Calculated properties

With r2SCAN+rVV10, we obtain for WPN3 [P-6m2] a net magnetic moment per f.u. of 0.00 Bohr magnetons.

Calculations on Cs2NiO2 [I4/mmm] with PBE+U (remark: other calculations of this phase find no net moment) yield a net magnetic moment per f.u. of 2.0 Bohr magnetons.

With HSEsol, we obtain for Mg8Cd8Te8Se7S [P1] a net magnetic moment per f.u. of 0.00 Bohr magnetons.

Calculations on CsCr2F5 [C2/c] with r2SCAN+U yield a net magnetic moment per f.u. of 0.00 Bohr magnetons.

Calculations on MnRh2Ga [Fm-3m] with HISS (remark: other calculations of this phase find no net moment) yield a net magnetic moment per f.u. of 4.87 Bohr magnetons.

With r2SCAN, we obtain for Hf3VPd12 [P4/mmm] a net magnetic moment per f.u. of 1.86 Bohr magnetons.

Calculations on K4CuNiS4 [I222] with r2SCAN yield a net magnetic moment per f.u. of 0.00 Bohr magnetons.

Calculations on ZrPd16Au8Zn11Al12 [P-3m1] with r2SCAN yield a net magnetic moment per f.u. of 0.00 Bohr magnetons.

Calculations on Ag4GaIr3(SO4)8 [P-1] with r2SCANh yield a net magnetic moment per f.u. of 0.00 Bohr magnetons.

Calculations on FeIr2Ni8 [C2/m] with HSE06 (remark: another spin order may be lower) yield a net magnetic moment per f.u. of 11.27 Bohr magnetons.

With r2SCANh, we obtain for BiTh2ON [P42/mmc] a net magnetic moment per f.u. of 0.00 Bohr magnetons.

Calculations on Hf2Zr2CuAu [Cmmm] with r2SCAN yield a net magnetic moment per f.u. of 0.00 Bohr magnetons.